tetragonal Hg2Fr3Cl2F5 (I4/mmm) / r2SCAN+rVV10 / distance to the next valence band 0.35 eV
tetragonal InLiBr4 (P-42c) / r2SCAN+rVV10 / distance to the next valence band 0.00 eV
monoclinic RbCuSe2O8 (C2/m) / DFT-r2SCAN / distance to the next valence band 0.24 eV
monoclinic C8H9F2N3O4 (P21) / r2SCAN+rVV10 / distance to the next valence band 0.00 eV
monoclinic ReThCsN4 (P21/m) / DFT-r2SCAN / distance to the next valence band 0.05 eV
niocalite (NbCa7Si4O17F) / DFT-r2SCAN / distance to the next valence band 0.00 eV
K6Na3GaP4 (P63/mmc) / r2SCAN+rVV10 / distance to the next valence band 0.01 eV